Computed values

| Crystal | Space group | System | Method | Result |
|---|---|---|---|---|
| Sn₂InZn₂ | No. 127 | recoil-free γ-ray resonance absorption by tin-119 | DFT (r2SCAN) | δIS (Sn, rel. to CaSnO₃ or SnO₂) 2.79 mm/s; QS(Sn) -0.64 mm/s; electric field gradient (EFG) Vzz at tin nuclei 7.64 ×10²¹ V/m²; EFG asymmetry parameter η at the Sn site 0.26 |
| Hf₂SiPTe₂ | No. 115 | - | optB88-vdW | volume 23.0 Å3/atom |